Computed values

Formula, Space group, System, Method, Remark, Result
TiF₃, "C2/c, No. 15", -, r²SCAN+U, -, Vzz(Ti) 7.28 ×10²¹ V/m²; Ti quadrupolar asymmetry parameter ηQ 0.39; absolute value of the nuclear quadrupole coupling constant of titanium 43.5 MHz; position of the highest-frequency peak in the titanium NQR spectrum 9.17 MHz
Sr₃Al₂SnGe(100) slab, "Imm2, No. 44", slab thickness = 8.7 Å, r²SCAN+D3(BJ)-ATM, doubtful, average DOS within approximately ±0.2 eV of the Fermi level 0.348 states/eV per atom
Hf₃AlN, "Cmcm, No. 63", -, PBEsol+SOC, -, electron-phonon coupling strength 0.35; relative contribution of the three lowest phonon branches to λ 18 %; Tc 0.11 K; anisotropic superconducting transition temperature 0.13 K; critical temperature Tc estimated with McMillan's equation 0.13 K; Allen–Dynes Tc 0.13 K
Sn3Ge12Si, P3m1, -, DFT-r2SCAN, -, ΔHf 0.1 eV atom⁻¹
CaCu₂Zn₃(0001) slab, "P6/mmm, No. 191", -, DFT-r2SCAN, -, "Ead (intact H₂O, r2SCAN) -0.74 eV"
KSmS₂ (10-14) with an AlInAs₂ (100) [zincblende (110)] overlayer, -, -, r²SCAN+rVV10 with HSE06 band edges, 4f levels left out, valence band offset Ev(AlInAs₂) − Ev(KSmS₂) 1.59 eV; conduction band offset Ec(AlInAs₂) − Ec(KSmS₂) -0.10 eV
CaPdAu₂, "P4/mmm, No. 123", -, DFT-r2SCAN, -, ε′(633 nm) -9.1; absorptive part ε2 of the complex permittivity for 633 nm light 10
a-Fe₇₄Zr₁₃Si₇Co₆, -, -, DFT-r2SCAN, a learned potential made the glass, ρ 7.349 g cm⁻³; CN_avg 12.55; mean bond length 2.657 Å; per-atom formation energy -0.008 eV atom⁻¹